According to DFT (PBEsol), ZrTaRu (space group I4mm) has a unit cell volume of 103.7 Å³ and a number of atoms in the cell of 6.
According to DFT-LDA, CuPt-ordered GaP0.5As0.5 has a conventional cell volume (hexagonal axes, 12 atoms) of 251.2 Å³ and a volume per atom of 20.93 Å³.
At the r2SCAN meta-GGA level, Ba2SrCu3O6 (space group C2/m) shows a cell volume of 357.8 Å³, a number of formula units Z of 2 and a volume per atom of 14.91 Å³.
According to HSE06 hybrid DFT, tetragonal MgZr2Pd3 (space group P4/mmm, tetragonal) has a unit-cell volume of 107.3 Å³ and a number of atoms in the cell of 6.
At the MACE-MPA-0 (machine-learned potential) level, tetragonal Sr2NbRuO6 (space group I4/m, tetragonal) shows a volume of the conventional unit cell (20 atoms) of 261.4 Å³ and a volume per atom of 13.07 Å³.
According to r2SCAN+rVV10, trigonal La7BiO12 (space group P3m1, trigonal) has a volume of the unit cell of 323.2 Å³ and a number of atoms in the cell of 20.
At the DFT-LDA level, cubic LiCNi3 (space group Pm-3m, cubic) shows a volume of the conventional unit cell of 49.60 Å³ and a number of atoms in the cell of 5.
According to r2SCAN+rVV10, RaErAuSe3 (space group Cmcm) has a volume of the conventional unit cell (Z = 4) of 645.6 Å³.
According to DFT-LDA, tetragonal CaZn4S5 (space group I-4m2, tetragonal) has a volume of the conventional unit cell of 408.7 Å³ and a number of atoms in the cell of 20.
At the DFT (PBE) level, LiPSe2 (space group P4/mmm) shows a unit cell volume of 73.08 Å³, a number of formula units Z of 1 and a volume per atom of 18.27 Å³.
According to optB88-vdW, KF (space group Fm-3m) has a cell volume V of 148.7 Å³ and a number of atoms in the cell of 8.
According to r2SCAN meta-GGA, orthorhombic TaPd2 (space group Immm, orthorhombic) has a cell volume (6 atoms) of 93.28 Å³.
According to HSE06 hybrid DFT, B2 CoHf (remark: not the ground state) has a conventional cell volume (2 atoms) of 33.01 Å³.
According to PET-OMat-S (machine-learned potential), Ti2NbSn (space group Ama2) has a volume of the unit cell of 293.9 Å³ and a number of atoms in the cell of 16.
According to DFT-LDA, tetragonal bismuth oxysulfide (space group I4/mmm, tetragonal) has a conventional cell volume (Z = 2) of 172.9 Å³.
At the r2SCAN meta-GGA level, Na2Li4AcScP4 (space group C2/m) shows a cell volume V of 441.8 Å³ and a number of atoms in the cell of 24.